Crystal  Space group  System  Theory  Remark  Result
Ca4Te2SeS  P2/m  holes  r2SCAN with spin–orbit coupling  -  largest ratio of power factor to scattering time at 600 K with a thermopower of at least 100 μV/K in magnitude 8.2 ×10¹⁰ W/(m K² s)
Mg₂Zn₇  R3̄m  -  r2SCAN meta-GGA  -  ωp 5.35 eV; √⟨v_F²⟩ 8.38 ×10⁵ m/s; bulk resistivity × electron mean free path 15.6 ×10⁻¹⁶ Ω m²; minimum plasma frequency 4.94 eV; largest principal plasma frequency 5.54 eV; product of resistivity and electron mean free path along the most favourable axis 14.7 ×10⁻¹⁶ Ω m²
Mg₄Ni₂SiO₈  I4/mmm  -  r2SCAN+U  -  density 4.32 g/cc; decomposition energy (negative if stable) 42 meV/atom
amorphous Hf₀.₆₄Al₀.₃₆OxNy (N/(N+O) = 0.21)  -  -  r2SCAN+rVV10  a learned potential made the glass  density 7.88 g/cc